Computed values

With SevenNet-0 (machine-learned potential), we obtain for Ru3As2 in P-3m1 a unit cell volume of 78.74 Å³ and a number of formula units Z of 1.